| Compound | Space group | Theory | Closest Pu–Se contact distance [Å] | Closest Th–Se contact distance [Å] |
|---|---|---|---|---|
| Pu2Se3Th | No. 12 | r²SCAN+rVV10 | 2.92 | 2.97 |